First-principles data

Q: What does r2SCAN+rVV10 give for GaZr2Te4 (C2/m)?
A: The shear modulus is 20.1 GPa, the Young's modulus is 48.8 GPa, the Poisson ratio is 0.22, the density is 5.91 g/cm³, the hydrostatic bulk modulus is 26.7 GPa and the universal anisotropy index is 0.62.

Q: What does r²SCAN give for Rh2B (Pnnm)?
A: The shear modulus is 68.4 GPa, the Young's modulus is 188 GPa, the Poisson ratio is 0.38, the density is 10.1 g/cm³, the hydrostatic bulk modulus is 253 GPa and the universal anisotropy index is 1.0.

Task: estimate the r²SCAN result for Ca3Si2O7 (Ima2).
Answer: shear modulus 49 GPa and Young's modulus 124 GPa

Q: What does r2SCAN+U give for Ni2Pd3O8 (R-3m)?
A: The shear modulus is 56 GPa and the Young's modulus is 143 GPa.

Task: estimate the r²SCAN result for hexagonal YGaO3 (P63cm).
Answer: shear modulus 80.1 GPa, Young's modulus 208 GPa, Poisson ratio 0.30, density 5.58 g/cm³, hydrostatic bulk modulus 170 GPa and universal anisotropy index 0.42

Task: estimate the r²SCAN result for CaFeCoC2 (I-4m2).
Answer: shear modulus 79.2 GPa, Young's modulus 201 GPa, Poisson ratio 0.27, density 5.17 g/cm³, hydrostatic bulk modulus 136 GPa and universal anisotropy index 2.9

Q: What does r²SCAN give for FeCo3 (I4/mmm)?
A: The shear modulus is 64.0 GPa, the Young's modulus is 174 GPa, the Poisson ratio is 0.36, the density is 8.74 g/cm³, the hydrostatic bulk modulus is 203 GPa and the universal anisotropy index is 5.7.

Q: What does r²SCAN give for Ba6Sr5Ca (Immm)?
A: The shear modulus is 6.8 GPa, the Young's modulus is 16.7 GPa, the Poisson ratio is 0.23, the density is 2.97 g/cm³, the hydrostatic bulk modulus is 10.4 GPa and the universal anisotropy index is 1.6.